Simulation summary

According to r2SCAN + spin-orbit coupling, hole-type charge carriers in La₂GeMoO₈ (I4̄) (remark: The holes are so heavy that they may hop rather than move in bands, which the calculation assumes) has a Seebeck coefficient at 600 K and a carrier concentration of 1e+18 cm⁻³ of 838 μV K⁻¹, a Seebeck coefficient at 600 K and a carrier concentration of 1e+19 cm⁻³ of 639 μV K⁻¹, a Seebeck coefficient at 600 K and a carrier concentration of 1e+20 cm⁻³ of 441 μV K⁻¹ and a Seebeck coefficient at 600 K and a carrier concentration of 1e+21 cm⁻³ of 242 μV K⁻¹.
At the HSE06 + spin-orbit coupling level, mobile electrons in BaAg₂SiSeS₃ (P1) shows a Seebeck coefficient at 600 K and a carrier concentration of 1e+18 cm⁻³ of -422 μV K⁻¹, a Seebeck coefficient at 600 K and a carrier concentration of 1e+19 cm⁻³ of -232 μV K⁻¹ and a Seebeck coefficient at 600 K and a carrier concentration of 1e+20 cm⁻³ of -94 μV K⁻¹.
At the HSE06 + spin-orbit coupling level, mobile electrons in TlCu₂TaS₄ (Ama2) shows a Seebeck coefficient at 600 K and a carrier concentration of 1e+18 cm⁻³ of -679 μV K⁻¹, a Seebeck coefficient at 600 K and a carrier concentration of 1e+19 cm⁻³ of -481 μV K⁻¹, a Seebeck coefficient at 600 K and a carrier concentration of 1e+20 cm⁻³ of -288 μV K⁻¹ and a Seebeck coefficient at 600 K and a carrier concentration of 1e+21 cm⁻³ of -119 μV K⁻¹.
According to r2SCAN + spin-orbit coupling, hole-type charge carriers in BaSrHfSnO₆ (F4̄3m) has a Seebeck coefficient at 600 K and a carrier concentration of 1e+18 cm⁻³ of 806 μV K⁻¹, a Seebeck coefficient at 600 K and a carrier concentration of 1e+19 cm⁻³ of 608 μV K⁻¹, a Seebeck coefficient at 600 K and a carrier concentration of 1e+20 cm⁻³ of 410 μV K⁻¹ and a Seebeck coefficient at 600 K and a carrier concentration of 1e+21 cm⁻³ of 214 μV K⁻¹.